Calculated properties

1. CdFr₄P₂ (space group R-3m): r²SCAN+rVV10 volume 46.1 Å³ per atom
2. brucite MgH2O2 (space group P-3m1), sheet, 5 layers: PBEsol+D3 cleavage energy 1.13 J/m²